First-principles data

[HSE06] tetragonal GaAlSb2 (I-42d): total magnetic moment = 0.00 μB per formula unit